{"formula": "PbHg₂UO₆", "sg": "R-3, No. 148", "xc": "r2SCAN", "computed smallest valence-to-conduction band separation at the same k-point [eV]": 1.58, "computed band-gap energy (incl. SOC) [eV]": 1.35}
{"formula": "Mg₉Fe₃Al₈Si₁₂O₄₈", "sg": "P1, No. 1", "xc": "HSE06", "computed smallest valence-to-conduction band separation at the same k-point [eV]": 4.13}
{"formula": "TlHg2PaCl6", "sg": "Fm-3m", "xc": "HSE06", "computed smallest valence-to-conduction band separation at the same k-point [eV]": 2.35, "computed band-gap energy (incl. SOC) [eV]": 2.17, "computed smallest direct gap including spin–orbit coupling (SOC) [eV]": 2.17}
{"formula": "CuCd₃Br₈", "sg": "C2/m, No. 12", "xc": "HSE06", "computed smallest valence-to-conduction band separation at the same k-point [eV]": 2.15}
{"formula": "Rb₂Zn₂O₃", "sg": "P2₁/c, No. 14", "xc": "HSE06", "computed smallest valence-to-conduction band separation at the same k-point [eV]": 3.05, "computed band-gap energy (incl. SOC) [eV]": 3.05, "theoretical density [g/cm^3]": 5.20, "E_compound − E_competing phases [meV per atom]": 57}
{"formula": "Ba₅Ru₂O₉Cl₂", "sg": "P6₃/mmc, No. 194", "xc": "HSE06", "computed smallest valence-to-conduction band separation at the same k-point [eV]": 2.84}
{"formula": "AgIrS₂", "sg": "P6₃/mmc, No. 194", "xc": "r2SCAN", "computed smallest valence-to-conduction band separation at the same k-point [eV]": 1.31, "computed band-gap energy (incl. SOC) [eV]": 1.09}
{"formula": "K₄Fe₂O₅", "sg": "P2₁/c, No. 14", "xc": "HSE06", "computed smallest valence-to-conduction band separation at the same k-point [eV]": 4.39}
{"formula": "Na₂Mg(PO₄)F", "sg": "Pbcn, No. 60", "xc": "HSE06", "computed smallest valence-to-conduction band separation at the same k-point [eV]": 6.78, "computed band-gap energy (incl. SOC) [eV]": 6.78}
{"formula": "Na₂ZnGeO₄", "sg": "Pc, No. 7", "xc": "HSE06", "computed smallest valence-to-conduction band separation at the same k-point [eV]": 4.62, "computed band-gap energy (incl. SOC) [eV]": 4.53, "theoretical density [g/cm^3]": 3.84, "E_compound − E_competing phases [meV per atom]": -25}
{"formula": "Na3ScCr2O6", "sg": "C2/m", "xc": "HSE06", "computed smallest valence-to-conduction band separation at the same k-point [eV]": 5.23}
{"formula": "CaHfO₃", "sg": "R-3c, No. 167", "xc": "HSE06", "computed smallest valence-to-conduction band separation at the same k-point [eV]": 5.86, "computed band-gap energy (incl. SOC) [eV]": 5.82, "computed smallest direct gap including spin–orbit coupling (SOC) [eV]": 5.82}
{"formula": "KBiCu₂F₈", "sg": "I422, No. 97", "xc": "HSE06", "computed smallest valence-to-conduction band separation at the same k-point [eV]": 4.98, "computed band-gap energy (incl. SOC) [eV]": 4.70}
{"formula": "Na₆SnCl₈", "sg": "Fm-3m, No. 225", "xc": "HSE06", "computed smallest valence-to-conduction band separation at the same k-point [eV]": 4.49, "computed band-gap energy (incl. SOC) [eV]": 4.27, "computed smallest direct gap including spin–orbit coupling (SOC) [eV]": 4.43}
{"formula": "SbBr11", "sg": "P-1", "xc": "r2SCAN+rVV10", "computed smallest valence-to-conduction band separation at the same k-point [eV]": 1.23, "computed band-gap energy (incl. SOC) [eV]": 1.10}
{"formula": "K2TiI2Cl4", "sg": "I4/mmm", "xc": "HSE06", "computed smallest valence-to-conduction band separation at the same k-point [eV]": 2.47, "computed band-gap energy (incl. SOC) [eV]": 2.28, "computed smallest direct gap including spin–orbit coupling (SOC) [eV]": 2.28}
{"formula": "CoSbAs", "sg": "P2₁/c, No. 14", "xc": "HSE06", "computed smallest valence-to-conduction band separation at the same k-point [eV]": 0.68, "computed band-gap energy (incl. SOC) [eV]": 0.11, "computed smallest direct gap including spin–orbit coupling (SOC) [eV]": 0.68}
{"formula": "C₁₈H₁₄N₂", "sg": "P2₁, No. 4", "xc": "HSE06", "computed smallest valence-to-conduction band separation at the same k-point [eV]": 3.16, "computed band-gap energy (incl. SOC) [eV]": 3.14}
{"formula": "Rb₂KAuO₂", "sg": "Pnnm, No. 58", "xc": "HSE06", "computed smallest valence-to-conduction band separation at the same k-point [eV]": 3.25, "computed band-gap energy (incl. SOC) [eV]": 3.07, "computed smallest direct gap including spin–orbit coupling (SOC) [eV]": 3.15}
{"formula": "NaMgScCl₆", "sg": "P-31c, No. 163", "xc": "HSE06", "computed smallest valence-to-conduction band separation at the same k-point [eV]": 5.58, "computed band-gap energy (incl. SOC) [eV]": 5.53}
{"formula": "Li₅AtCl₄", "sg": "P3m1, No. 156", "xc": "r2SCAN", "computed smallest valence-to-conduction band separation at the same k-point [eV]": 2.82, "computed band-gap energy (incl. SOC) [eV]": 1.88, "computed smallest direct gap including spin–orbit coupling (SOC) [eV]": 1.88}
{"formula": "wurtzite CdSe", "sg": "P63mc", "case": "on the r2SCAN+rVV10 structure", "observed": "band gap 1.7 eV (300 K)", "xc": "HISS", "computed smallest valence-to-conduction band separation at the same k-point [eV]": 1.97}
{"formula": "Ba₂HfSe₂S₂", "sg": "I4/mmm, No. 139", "xc": "HSE06", "computed smallest valence-to-conduction band separation at the same k-point [eV]": 1.40, "computed band-gap energy (incl. SOC) [eV]": 1.27, "computed smallest direct gap including spin–orbit coupling (SOC) [eV]": 1.27}
{"formula": "C₁₀H₁₂N₄O₃", "sg": "P2₁, No. 4", "xc": "HSE06", "computed smallest valence-to-conduction band separation at the same k-point [eV]": 4.15, "computed band-gap energy (incl. SOC) [eV]": 4.15}